Cu10Al3 (P63/m) by r2SCAN => electric field gradient V_zz at Al -0.18 ×10²¹ V/m², η of the EFG at Al 0.81, abs(C_Q) for Al 0.640 MHz, Al NQR frequency ν_NQR (highest line) 0.175 MHz
monoclinic ZrZn11Ga (C2/m, #12) by r2SCAN => electric field gradient V_zz at Zr 2.12 ×10²¹ V/m², η of the EFG at Zr 0.54, abs(C_Q) for Zr 9.04 MHz, Zr NQR frequency ν_NQR (highest line) 2.58 MHz, electric field gradient V_zz at Ga -1.75 ×10²¹ V/m², η of the EFG at Ga 0.17
tetragonal LaSnOSe2 (P4/nmm, #129) by r²SCAN+rVV10 => electric field gradient V_zz at O 1.24 ×10²¹ V/m², η of the EFG at O 0.00, abs(C_Q) for O 0.765 MHz, O NQR frequency ν_NQR (highest line) 0.230 MHz
tetragonal LaAu2GaAl (I-4m2, #119) by r2SCAN => electric field gradient V_zz at La 10.0 ×10²¹ V/m², η of the EFG at La 0.00, abs(C_Q) for La 49.8 MHz, La NQR frequency ν_NQR (highest line) 10.7 MHz, electric field gradient V_zz at Ga -2.87 ×10²¹ V/m², η of the EFG at Ga 0.00
orthorhombic Ni(O2)2F2 (Pca2_1, #29) by r²SCAN+rVV10 => electric field gradient V_zz at Ni -5.03 ×10²¹ V/m², η of the EFG at Ni 0.23, abs(C_Q) for Ni 19.7 MHz, Ni NQR frequency ν_NQR (highest line) 9.95 MHz
tetragonal K2VPN4 (I-4, #82) by r2SCAN => electric field gradient V_zz at N 2.35 ×10²¹ V/m², η of the EFG at N 0.23, abs(C_Q) for N 1.16 MHz, N NQR frequency ν_NQR (highest line) 0.936 MHz
monoclinic Ba4Ge2O (P2_1/m, #11) by r2SCAN => electric field gradient V_zz at O -1.11 ×10²¹ V/m², η of the EFG at O 0.28, abs(C_Q) for O 0.690 MHz, O NQR frequency ν_NQR (highest line) 0.204 MHz
trigonal BaLa2Mn3O9 (P-3c1, #165) by r²SCAN+U => electric field gradient V_zz at Ba 7.70 ×10²¹ V/m², η of the EFG at Ba 0.00, abs(C_Q) for Ba 44.0 MHz, Ba NQR frequency ν_NQR (highest line) 22.0 MHz, electric field gradient V_zz at La 1.01 ×10²¹ V/m², η of the EFG at La 0.00
La4Sb3N2 (C2/m) by r²SCAN+rVV10 => electric field gradient V_zz at N -1.41 ×10²¹ V/m², η of the EFG at N 0.73, abs(C_Q) for N 0.699 MHz, N NQR frequency ν_NQR (highest line) 0.651 MHz
Rb(O2)2 (Cmce) by r2SCAN => electric field gradient V_zz at Rb 3.51 ×10²¹ V/m², η of the EFG at Rb 0.06, abs(C_Q) for Rb 11.3 MHz, Rb NQR frequency ν_NQR (highest line) 5.67 MHz, electric field gradient V_zz at O 18.9 ×10²¹ V/m², η of the EFG at O 0.70
Ca4CrN4 (P-1) by r2SCAN => electric field gradient V_zz at Cr -2.80 ×10²¹ V/m², η of the EFG at Cr 0.95, abs(C_Q) for Cr 10.2 MHz, Cr NQR frequency ν_NQR (highest line) 5.80 MHz
monoclinic La2C2Te (C2/c, #15) by r2SCAN => electric field gradient V_zz at La -10.8 ×10²¹ V/m², η of the EFG at La 0.30, abs(C_Q) for La 53.8 MHz, La NQR frequency ν_NQR (highest line) 11.4 MHz, electric field gradient V_zz at C -5.32 ×10²¹ V/m², η of the EFG at C 0.13
rhombohedral Ba3Ni7B2 (R-3m, #166) by r2SCAN => electric field gradient V_zz at B -0.21 ×10²¹ V/m², η of the EFG at B 0.00, abs(C_Q) for B 0.204 MHz, B NQR frequency ν_NQR (highest line) 0.102 MHz
SrPd2Ge (Pnma) by r2SCAN => electric field gradient V_zz at Sr 4.94 ×10²¹ V/m², η of the EFG at Sr 0.46, abs(C_Q) for Sr 36.4 MHz, Sr NQR frequency ν_NQR (highest line) 5.97 MHz, electric field gradient V_zz at Pd 6.96 ×10²¹ V/m², η of the EFG at Pd 0.76
C10H6CuN4NiS4 (P42/mmc) by r²SCAN+rVV10 => electric field gradient V_zz at Cu -2.59 ×10²¹ V/m², η of the EFG at Cu 0.00, abs(C_Q) for Cu 13.8 MHz, Cu NQR frequency ν_NQR (highest line) 6.89 MHz, electric field gradient V_zz at Ni -16.5 ×10²¹ V/m², η of the EFG at Ni 0.24
orthorhombic SmIrSb (Pnma, #62) by r2SCAN => electric field gradient V_zz at Sb 6.46 ×10²¹ V/m², η of the EFG at Sb 0.21, abs(C_Q) for Sb 84.8 MHz, Sb NQR frequency ν_NQR (highest line) 25.2 MHz
monoclinic AgCuSe2 (C2/m, #12) by r2SCAN => electric field gradient V_zz at Se 14.5 ×10²¹ V/m², η of the EFG at Se 0.98
tetragonal YPd6Zn (P4/mmm, #123) by r2SCAN => electric field gradient V_zz at Y -0.57 ×10²¹ V/m², η of the EFG at Y 0.00, electric field gradient V_zz at Zn -0.50 ×10²¹ V/m², η of the EFG at Zn 0.00, abs(C_Q) for Zn 1.49 MHz, Zn NQR frequency ν_NQR (highest line) 0.447 MHz
tetragonal CuGa2O4 (I4_1/amd, #141) by r²SCAN+U => electric field gradient V_zz at Cu -25.5 ×10²¹ V/m², η of the EFG at Cu 0.00, abs(C_Q) for Cu 136 MHz, Cu NQR frequency ν_NQR (highest line) 67.8 MHz, electric field gradient V_zz at Ga 2.32 ×10²¹ V/m², η of the EFG at Ga 0.71
ZrZnAl (Imma) by r2SCAN => electric field gradient V_zz at Zr 0.60 ×10²¹ V/m², η of the EFG at Zr 0.51, abs(C_Q) for Zr 2.56 MHz, Zr NQR frequency ν_NQR (highest line) 0.733 MHz, electric field gradient V_zz at Zn 2.59 ×10²¹ V/m², η of the EFG at Zn 0.16
tetragonal IrPdAl2 (P4/mmm, #123) by r2SCAN => electric field gradient V_zz at Pd 2.27 ×10²¹ V/m², η of the EFG at Pd 0.00, abs(C_Q) for Pd 36.3 MHz, Pd NQR frequency ν_NQR (highest line) 10.9 MHz, electric field gradient V_zz at Al -0.27 ×10²¹ V/m², η of the EFG at Al 0.00
monoclinic HfZr2Ni3PdAs4 (Pm, #6) by r2SCAN => electric field gradient V_zz at Hf -8.26 ×10²¹ V/m², η of the EFG at Hf 0.47, abs(C_Q) for Hf 673 MHz, Hf NQR frequency ν_NQR (highest line) 141 MHz
orthorhombic Zr2Rh2Ga (Immm, #71) by r2SCAN => electric field gradient V_zz at Ga 11.2 ×10²¹ V/m², η of the EFG at Ga 0.77, abs(C_Q) for Ga 46.2 MHz, Ga NQR frequency ν_NQR (highest line) 25.3 MHz
orthorhombic Sr3ZnAl4O10 (Pca2_1, #29) by r2SCAN => electric field gradient V_zz at Zn -4.63 ×10²¹ V/m², η of the EFG at Zn 0.87, abs(C_Q) for Zn 13.7 MHz, Zn NQR frequency ν_NQR (highest line) 3.69 MHz
orthorhombic SrRu2Al10 (Cmcm, #63) by r2SCAN => electric field gradient V_zz at Sr -0.45 ×10²¹ V/m², η of the EFG at Sr 0.03, abs(C_Q) for Sr 3.32 MHz, Sr NQR frequency ν_NQR (highest line) 0.553 MHz, electric field gradient V_zz at Ru 3.57 ×10²¹ V/m², η of the EFG at Ru 0.67
Ca2Pd3O8 (C2/m) by r2SCAN => electric field gradient V_zz at Ca -3.10 ×10²¹ V/m², η of the EFG at Ca 0.29, abs(C_Q) for Ca 3.06 MHz, Ca NQR frequency ν_NQR (highest line) 0.649 MHz
monoclinic C4H14CdCl2N2O5S (P2_1, #4) by r²SCAN+rVV10 => electric field gradient V_zz at Cd -1.90 ×10²¹ V/m², η of the EFG at Cd 0.50, electric field gradient V_zz at S -1.09 ×10²¹ V/m², η of the EFG at S 0.45, abs(C_Q) for S 1.84 MHz, S NQR frequency ν_NQR (highest line) 0.950 MHz
monoclinic Zr2TiNi4P4 (Pm, #6) by r2SCAN => electric field gradient V_zz at Ti 1.32 ×10²¹ V/m², η of the EFG at Ti 0.75, abs(C_Q) for Ti 7.86 MHz, Ti NQR frequency ν_NQR (highest line) 1.58 MHz
tetragonal Ti2Ru3Al (P4/mmm, #123) by r2SCAN => electric field gradient V_zz at Ti 0.45 ×10²¹ V/m², η of the EFG at Ti 0.00, abs(C_Q) for Ti 2.66 MHz, Ti NQR frequency ν_NQR (highest line) 0.571 MHz, electric field gradient V_zz at Al -0.74 ×10²¹ V/m², η of the EFG at Al 0.00
tetragonal NaAg3Cl4 (I-42m, #121) by r²SCAN+rVV10 => electric field gradient V_zz at Na 1.08 ×10²¹ V/m², η of the EFG at Na 0.00, abs(C_Q) for Na 2.72 MHz, Na NQR frequency ν_NQR (highest line) 1.36 MHz, electric field gradient V_zz at Cl -6.98 ×10²¹ V/m², η of the EFG at Cl 0.70
orthorhombic K2CuCrSe4 (Fddd, #70) by r²SCAN+rVV10 => electric field gradient V_zz at Se -9.77 ×10²¹ V/m², η of the EFG at Se 0.28
tetragonal Mg2Ir5GaSi2 (P4/mbm, #127) by r2SCAN => electric field gradient V_zz at Mg 0.99 ×10²¹ V/m², η of the EFG at Mg 0.70, abs(C_Q) for Mg 4.77 MHz, Mg NQR frequency ν_NQR (highest line) 1.33 MHz, electric field gradient V_zz at Ga 1.99 ×10²¹ V/m², η of the EFG at Ga 0.00